DFT-r2SCAN gives InRbH2 (#63) a m_e* along c of 0.053 m_0, an electron effective mass along b of 0.60 m_0 and an a-axis electron effective mass of 0.90 m_0.

DFT-r2SCAN gives ZrSmF7 (#14) an electron effective mass along b of 5.2 m_0, an electron mass 12° off the c-axis of 9.7 m_0 and an electron eff. mass (12° off the (100) normal) of 39 m_0.

DFT-r2SCAN gives Sr3P3O10Cl (#62) an electron effective mass along b of 0.45 m_0, a m_e* along c of 0.49 m_0 and an a-axis electron effective mass of 0.51 m_0.

DFT-r2SCAN gives PtLi2PoO6 (#34) a m_e* along c of 0.55 m_0, an electron effective mass along b of 0.77 m_0 and an a-axis electron effective mass of 0.89 m_0.